HISS gives the (010) surface plane of monoclinic Ca$_3$Ga$_2$Ge$_4$ in No. 12 (4.1 Å film) a surface electron affinity of 3.60 eV.
HSE predicts that the (111) surface of CaGa4O7 in C2/c (ending in Ca over Ga, from the bulk band edges) has a surface electron affinity of 3.35 eV.
MS0 gives the (10$\bar{1}$1) surface plane of trigonal ZrGe$_2$O$_6$ in No. 162 (12.4 Å film) a surface electron affinity of 3.52 eV.
DFT-LDA gives the (110) surface of CsKPdH2 in I4mm (12.0 Å film) a surface electron affinity of 2.08 eV.